First-principles data

compound  space group  method  magnetic moment [μB per formula unit]
Hf₂Fe₂In  P4/mbm, tetragonal  PBEsol+SOC  2.51